First-principles data

1. BaCaZnIn [F-43m]: r2SCAN meta-GGA DOS at E_F 0.77 per eV per atom
2. Ge3HfPd3Sc2 [Amm2, No. 38], neutral germanium monovacancy (next to 2 Hf, 3 Pd and 4 Sc), periodic cell with 36 atoms: BLYP mean density of states in a window of roughly ±0.4 eV centred on E_F 0.573 states/eV per atom
3. H2PdRb2(001) slab [I4/mmm, No. 139], film thickness 6.3 Å: r2SCAN meta-GGA conduction band minimum below the vacuum level 0.39 eV
4. NSn3Zr5(0001) slab [P63/mcm, No. 193]: r2SCAN meta-GGA WF 3.27 eV
5. La3Sc [I4/mmm, No. 139]: r2SCAN meta-GGA plasma frequency ω_p 3.69 eV, Fermi velocity v_F (rms) 3.87 ×10⁵ m/s, resistivity–mean free path product (ρλ) 14.7 ×10⁻¹⁶ Ω m², lowest Drude plasma frequency 3.51 eV, max. plasma freq. 3.78 eV, resistivity–mean free path product along the best axis 13.7 ×10⁻¹⁶ Ω m²
6. F6PtZn [R-3, No. 148], 600 K: r2SCAN meta-GGA phonon frequency at which cumulative κ_lat reaches 50% of the total 58 cm^-1, phonon frequency at which cumulative κ_lat reaches 90% of the total 141 cm^-1
7. Al2BaP2 [P21/c, No. 14]: r2SCAN meta-GGA distance to the convex hull 19 meV atom⁻¹, cohesive energy 4.10 eV/atom, ρ 3.45 g/cm³
8. CoIr5Rh6 [Immm, No. 71]: r2SCAN meta-GGA first-neighbor distance r(Co–Ir) 2.67 Å, first-neighbor distance r(Co–Rh) 2.67 Å, first-neighbor distance r(Rh–Ir) 2.67 Å
9. Tl2TeI4Cl2 [C2/m]: r2SCAN+rVV10 distance to the convex hull 15 meV atom⁻¹, cohesive energy 2.35 eV/atom, ρ 5.76 g/cm³, SOC-corrected formation energy -0.563 eV/atom
10. MoCoSi [Pnma]: HSE06 hybrid DFT mean density of states in a window of roughly ±0.4 eV centred on E_F 0.495 states/eV per atom
11. AuGe4La2Rh3 [P-4m2, No. 115]: r2SCAN meta-GGA theoretical VBM–CBM gap 0.00 eV
12. AsMnS4 [C2/m, No. 12], 600 K: r2SCAN+rVV10 median speed of the phonons responsible for heat conduction along the hardest heat-flow direction 1.7 km/s, median relaxation time of heat-carrying phonons along the lowest-κ direction 30 ps
13. Ba2Zn4AlGe3 [P-4m2]: r2SCAN meta-GGA K_0 60 GPa
14. As2CoO6(11-20) slab [P-31m, No. 162], film thickness 4.8 Å: HISS (remark: not the ground state) conduction band minimum below the vacuum level 4.92 eV
15. Cd2MgSe3 [Cmc21, No. 36], (001) biaxial strain, ε = -1%: DFT (PBEsol) average volume per atom 27.1 Å³/atom
16. Zr3Ru4In [R-3m], (10-11) surface, ending in half a plane of In over Ru: r2SCAN meta-GGA surface formation energy 2.37 J/m^2